Calculated properties

r2SCAN + spin-orbit coupling run on NiMnCaAs2 (#119) finished: spin contribution to the magnetization = 0.45 T
r2SCAN + spin-orbit coupling run on KMg4Mn6O15 (Im-3m) finished: spin contribution to the magnetization = 0.86 T
r2SCAN + spin-orbit coupling run on V2MnLi2S6 (#12) finished: spin contribution to the magnetization = 0.43 T
r2SCAN + spin-orbit coupling run on CoPd9Pt2 (P4/mmm) finished: spin contribution to the magnetization = 0.41 T